First-principles data

Q: What does r2SCAN give for Ti3CP (Cmcm)?
A: The interband ε2 (3 eV) is 13 and the interband ε2 (5 eV) is 10.

Q: What does r2SCAN give for Zr2AgZn2 (P4/mbm)?
A: The interband ε2 (3 eV) is 12 and the interband ε2 (5 eV) is 6.4.

Task: estimate the r2SCAN result for Ni2HfGa (Fm-3m).
Answer: interband ε2 (0.5 eV) 39, interband ε2 (0.75 eV) 36, interband ε2 (1 eV) 36, interband ε2 (1.25 eV) 17, interband ε2 (1.5 eV) 13 and interband ε2 (2 eV) 18

Task: estimate the r2SCAN result for Sr2Ni5B4 (C2/m).
Answer: interband ε2 (3 eV) 8.4 and interband ε2 (5 eV) 5.2